Simulation summary

formula  symmetry  functional  remark  result
Al₄NiSc  Cmcm, no. 63  r2SCAN  -  magnetic moment per formula unit 0.00 μB
Co₃Ir  Cmmm, no. 65  TPSS  -  net magnetic moment 5.41 μB/formula unit
NbSr₃Ba₃O₈  R3̄m, no. 166  r2SCAN  -  total magnetization per formula unit 0.81 Bohr magnetons
TaHf₂ScC₄  R3̄m, no. 166  r2SCAN  -  net moment per formula unit 0.00 μB
Pd₃Co₄  C2/m, no. 12  PBEsol  another spin order may be lower  magnetic moment 8.05 μB per formula unit
AlNaSe₂  I4/mcm, no. 140  r2SCAN  -  net magnetic moment 0.00 μB per formula unit
Nd3InN  Pm-3m  PBEsol  other calculations of this phase find no net moment  magnetic moment per formula unit 10.65 μB
iron phosphorus trisulfide  C2/m, no. 12  revPBE  in its own antiferromagnetic order  magnetic moment 0.00 μB/formula unit